DFT results

At the r2SCAN+rVV10 level, Se92Sn8 glass (remark: a learned potential made the glass) shows a phonon contribution to the entropy at room temperature of 5.38 k_B per atom and a zero point energy EZP of 23.9 meV atom⁻¹.
According to r²SCAN, Zr3NiBi (space group P21/m) has an energy above the ground-state hull of 54 meV atom⁻¹, a cohesive energy of 5.21 eV/atom, an electronic DOS g(EF) of 0.60 per eV per atom, a bare Sommerfeld coefficient of 7.10 mJ/(mol K²), a volumetric mass density of 8.44 g cm⁻³ and an E_form (SOC) of -0.388 eV/atom.
At the r2SCAN+rVV10 level, SnAs2 (space group Pa-3) shows an energy above the ground-state hull of 23 meV atom⁻¹, a cohesive energy of 3.24 eV/atom, an electronic DOS g(EF) of 0.28 per eV per atom, a bare Sommerfeld coefficient of 2.01 mJ/(mol K²), a volumetric mass density of 6.23 g cm⁻³ and an E_form (SOC) of -0.045 eV/atom.
According to r²SCAN, Ti4SbAs2P (space group P-3m1) has an energy above the ground-state hull of 93 meV atom⁻¹, a cohesive energy of 4.75 eV/atom, an electronic DOS g(EF) of 0.60 per eV per atom, a bare Sommerfeld coefficient of 11.28 mJ/(mol K²), a volumetric mass density of 5.71 g cm⁻³ and an E_form (SOC) of -0.952 eV/atom.